[r²SCAN] SrCu2Si (space group R-3m): logarithmic average phonon frequency ω_log in r2SCAN = 14.3 meV, r2SCAN product λ⟨ω²⟩ of EPC constant and mean square phonon frequency = 103 meV²
[r²SCAN] Cu₅GeZn₂ (space group Pm, monoclinic): logarithmic average phonon frequency ω_log in r2SCAN = 14.5 meV, λ⟨ω²⟩ = 86.2 meV²